First-principles data

We ran r²SCAN+rVV10 on Rh(001) on Sc2Si2O7(111) (thortveitite structure) (remark: this method failed a lab check: a work of adhesion's change between two substrates) and found that its work of separation is 1.24 J/m², its work of adhesion (at most twice the metal's surface energy) is 1.24 J/m² and its contact angle is 127 degrees. We ran r²SCAN+rVV10 on Fm-3m LiCl(100) on Cmcm CaSO4(010) and found that its work of separation is 0.348 J/m², its shortest distance across is 2.09 Å and its interface dipole is 0.201 eV. When HfSiO₄ (110) with a TiN (100) overlayer is calculated with r²SCAN+rVV10 (remark: this method failed a lab check: work of separation), the work of separation is 1.03 J/m². When Al₂TiO₅ (010) with an InSe (0001) (P6₃/mmc) overlayer is calculated with r²SCAN+rVV10, the work of separation is 0.30 J/m², the shortest distance across is 3.11 Å and the interface dipole is 0.04 eV. When the rutile-structured MgF₂ (101)–CuPd (110) interface is calculated with r²SCAN+rVV10 (remark: this method failed a lab check: a work of adhesion's change between two substrates), the work of separation is 0.56 J/m², the work of adhesion (at most twice the metal's surface energy) is 0.56 J/m² and the contact angle is 136 degrees. When PtS (100) with a V₂MoO₈ (010) overlayer is calculated with r²SCAN+rVV10, the work of separation is 1.24 J/m² and the shortest distance across is 2.01 Å. We ran r²SCAN+rVV10 on I4/m Ti4O5(100) on P4/mmm TaRu(110) and found that its work of separation is 3.84 J/m², its shortest distance across is 2.09 Å and its contact potential is -2.18 eV. When Sb (0001) with a CoSi (100) overlayer is calculated with r²SCAN+rVV10, the work of separation is 1.22 J/m², the shortest distance across is 2.45 Å and the contact potential is 0.39 eV. When Fm-3m PtIn2(111) on Cmcm ZrSi(010) is calculated with r²SCAN+rVV10, the work of separation is 1.62 J/m², the shortest distance across is 2.49 Å and the contact potential is -0.34 eV. When Ge (110) with a cubic SrZrO₃ (100) overlayer, fit 4 is calculated with r²SCAN+rVV10, the work of separation is 0.972 J/m², the shortest distance across is 1.88 Å and the interface dipole is -1.83 eV. When NdAlO₃ (112̄0) with a Sr₃BiN (110) overlayer is calculated with r²SCAN+rVV10, the work of separation is 0.83 J/m², the shortest distance across is 2.46 Å and the interface dipole is -0.74 eV. When 1T'-MoTe₂ (001) with a hexagonal NbN (101̄0) overlayer is calculated with r²SCAN+rVV10, the work of separation is 0.453 J/m², the shortest distance across is 3.33 Å and the contact potential is 0.700 eV. When ZnP₂ (001) with a CaPtF₆ (101̄1) overlayer is calculated with r²SCAN+rVV10, the work of separation is 0.643 J/m², the shortest distance across is 2.00 Å and the interface dipole is 0.563 eV. We ran r²SCAN+rVV10 on P4/nmm LaOF(101) on Pbcn MgTe2O5(010) and found that its work of separation is 0.82 J/m², its shortest distance across is 1.96 Å and its interface dipole is -0.27 eV. When P63/mmc Er(0001) on Aea2 Si2CN4(100) is calculated with r²SCAN+rVV10 (remark: this method failed a lab check: work of separation), the work of separation is 2.31 J/m². When P63/mmc NbSe2(0001) on R-3m Sb(0001), fit 2 is calculated with r²SCAN+rVV10, the work of separation is 0.454 J/m², the shortest distance across is 3.22 Å and the contact potential is 1.40 eV. We ran r²SCAN+rVV10 on P42/mnm MnO2(100) on P-3m1 Mg3Sb2(10-11) and found that its work of separation is 1.90 J/m², its shortest distance across is 1.88 Å and its interface dipole is 3.48 eV. We ran r²SCAN+rVV10 on Nb₄AlC₃ (0001) with a Sb₂Te (0001) overlayer and found that its work of separation is 2.13 J/m², its shortest distance across is 2.77 Å and its contact potential is -0.34 eV. When MgF₂ (101) with a Na₂S (111) overlayer, fit 3 is calculated with r²SCAN+rVV10, the work of separation is 0.310 J/m², the shortest distance across is 2.26 Å and the interface dipole is -0.514 eV. We ran r²SCAN+rVV10 on Fm-3m ScAs(100) on R3m MoS2(0001) (remark: this method failed a lab check: work of separation) and found that its work of separation is 0.388 J/m². When MgS (100) with an AlGaN₂ (100) [wurtzite (11-20)] overlayer is calculated with r²SCAN+rVV10, the work of separation is 2.42 J/m², the shortest distance across is 2.08 Å and the interface dipole is 0.668 eV. When ZrS₂ (0001) with an ε-GaSe (0001) overlayer is calculated with r²SCAN+rVV10, the work of separation is 0.29 J/m², the shortest distance across is 3.67 Å and the interface dipole is -0.10 eV. We ran r²SCAN+rVV10 on MoO₃ (100) with a cubic ZnS (110) overlayer and found that its work of separation is 0.308 J/m², its shortest distance across is 2.18 Å and its interface dipole is -0.160 eV. We ran r²SCAN+rVV10 on Bi (0001) with a Nb (110) overlayer and found that its work of separation is 1.42 J/m², its shortest distance across is 2.81 Å and its contact potential is 0.61 eV. When BiCuS₂ (001) with an AlTi₄N₃ (0001) overlayer is calculated with r²SCAN+rVV10 (remark: this method failed a lab check: work of separation), the work of separation is 3.38 J/m². When Fd-3m TiW(111) [bcc (111)] on Fm-3m Rh(111) is calculated with r²SCAN+rVV10, the work of separation is 5.56 J/m², the shortest distance across is 2.30 Å and the contact potential is -1.87 eV. When Ca (110) with a Co₂MnAl (110) overlayer is calculated with r²SCAN+rVV10, the work of separation is 2.08 J/m², the shortest distance across is 2.72 Å and the contact potential is 2.00 eV. When ZrAl₃ (101) with a Ti₂AlN (0001) overlayer is calculated with r²SCAN+rVV10, the work of separation is 3.80 J/m², the shortest distance across is 2.51 Å and the contact potential is 0.532 eV. We ran r²SCAN+rVV10 on SnO₂ (100) with an Y₂C₃ (110) overlayer (remark: this method failed a lab check: work of separation) and found that its work of separation is 3.55 J/m². When InOF (101) with a Ru (101̄1) overlayer is calculated with r²SCAN+rVV10 (remark: this method failed a lab check: work of separation), the work of separation is 1.67 J/m². We ran r²SCAN+rVV10 on Si (110) with a KBiS₂ (101̄1) overlayer, fit 4 and found that its work of separation is 1.20 J/m², its shortest distance across is 2.06 Å and its interface dipole is -1.38 eV. When Bi₂MoO₆ (100) with a Cu₃VSe₄ (110) overlayer is calculated with r²SCAN+rVV10, the work of separation is 0.696 J/m², the shortest distance across is 1.91 Å and the interface dipole is 0.398 eV.